an optimally tuned hybrid with spin-orbit coupling run on matlockite-type BiOCl, cell and ions relaxed in r2SCAN+rVV10 finished: calculated band gap = 3.90 eV [experiment: band gap 3.3 eV (matlockite, indirect, approximate)]
HSE run on Y4SeTe5 in C2/m, -1.2% biaxial strain in the (010) plane (remark: doubtful) finished: calculated lowest direct bandgap = 0.325 eV
r²SCAN run on kesterite Ag2ZnGeS4 in I-4 finished: heat of formation = -0.49 eV atom⁻¹ [experiment: Ag2ZnGeS4 (phase not stated): formation enthalpy -448.9 kJ/mol (298.15 K, from equilibrium with GeS, Ge and ZnS, extrapolated from about 500 K, EMF of galvanic cells)]
r²SCAN run on MgCd3Pb2O8 in R-3m (remark: without LO-TO splitting) finished: highest phonon wavenumber at q = 0 (without LO–TO splitting) = 598 cm^-1
r²SCAN run on YMg3Pd2 in P6/mmm finished: average volume of yttrium atoms by Bader partitioning = 20.2 Å³, average volume of magnesium atoms by Bader partitioning = 8.2 Å³, average volume of palladium atoms by Bader partitioning = 37.4 Å³
r²SCAN with HSE06 band edges run on SrAgSF in P4/nmm, La_Sr center (remark: further charges may be stable; The perfect crystal gains by a distortion that a defect or a carrier set off in another calculation, so it is probably unstable at 0 K, and these numbers are for the undistorted form) finished: (+1/0) level relative to the valence band maximum = 2.30 eV, (+1/0) level's depth below the conduction band minimum = 0.01 eV
r²SCAN run on HgZnI4 in I4_1cd finished: heat of formation = -0.54 eV atom⁻¹
r²SCAN+U shifted to the HSE06 gap run on FrNiAsO4 in R-3 finished: E_onset (direct absorption, α = 1/μm) = 5.22 eV, calculated absorption onset relative to the band gap = 0.78 eV, E_onset (direct absorption, α = 10/μm) = 5.47 eV, optical absorption coefficient for vertical transitions at a wavelength of 589 nm = 0.00 per μm, ideal solar cell efficiency η (thickness L = 0.5 μm, direct absorption) = 0.0 %
r²SCAN run on Nb2O3 in R-3 (remark: may be too low, without LO-TO splitting) finished: highest lattice vibrational frequency = 723 cm^-1
HSE run on VF4 in Pnnm finished: calculated band gap = 3.40 eV
r²SCAN run on BaGaPO in P3m1 finished: energy offset between the first and second valence bands = 0.00 eV
r²SCAN+rVV10 run on TiNbRh2Cu in Ama2 finished: average DOS within approximately ±0.4 eV of the Fermi level = 0.704 states/eV per atom